Computed values

| formula | symmetry | case | functional | remark | result |
|---|---|---|---|---|---|
| trigonal Ca₃Mg₂Cu₂Sb₄ (calcium magnesium copper antimonide) | P3̄m1, No. 164 | - | r2SCAN+rVV10 | - | principal component of the electric field gradient at the magnesium site 0.31 ×10²¹ V/m²; EFG asymmetry (Mg) 0.00; Mg quadrupolar coupling magnitude 1.48 MHz; highest NQR transition frequency for Mg 0.443 MHz; principal component of the electric field gradient at the copper site 5.91 ×10²¹ V/m²; EFG asymmetry (Cu) 0.00 |
| tetragonal SmMg₂H₇ (samarium magnesium hydride) | P4₁2₁2, No. 92 | (001) surface plane, outermost layer half a layer of H, subsurface Mg, H, SmH₃, H, Mg, 2 H, Mg, H, SmH₃, H, Mg, 2 H, Mg, H, SmH₃, H, Mg and 2 H, from the bulk band edges | DFT-HSE06 | 4f levels left out | E_vac − E_VBM 6.84 eV |
| ZnFe2CrO6 | R3 | - | DFT-HSE06 | - | calculated band gap 0.00 eV |
| monoclinic KBa₂P₅O₁₅ | Pc, No. 7 | - | DFT-r2SCAN | - | electron effective mass at 11° from c* 0.51 mₑ; me*[010] 0.55 mₑ; effective electron mass at 11° to the a direction 0.57 mₑ |
| hexagonal Ba₅Re₃O₁₅Cl | P6₃cm, No. 185 | at 300 kelvin | DFT-r2SCAN | - | size of cubic forces relative to harmonic forces in per cent for classical thermal motion 15; % of heat-carrying phonon scattering from 4ph processes 15; wave-like tunneling share of κL in percent 38 |
| hexagonal intermetallic PrCdGa | P6̄2m, No. 189 | - | DFT-r2SCAN | - | solar absorptivity of the opaque material 42 %; visible light transmission (VLT) through a 10 nm film 15 %; hyperbolic bandwidth 0.00 eV; mean interband ε″ (800–2500 nm) 36 |
| trigonal Ta₂C(011̄1) on a cubic Mg₃NF₃(100) substrate | - | - | r2SCAN+rVV10 with HSE06 band edges | this method failed a lab check: a barrier's change between two metals on one substrate | electron Schottky barrier 2.30 eV; hole Schottky barrier 3.19 eV |
| rhombohedral Sr₂NCl (strontium nitride chloride) | R3̄m, No. 166 | - | DFT-r2SCAN | - | N quadrupolar coupling magnitude 0.556 MHz; highest NQR transition frequency for N 0.417 MHz; principal component of the electric field gradient at the chlorine site 1.71 ×10²¹ V/m²; EFG asymmetry (Cl) 0.00; Cl quadrupolar coupling magnitude 3.37 MHz; highest NQR transition frequency for Cl 1.69 MHz |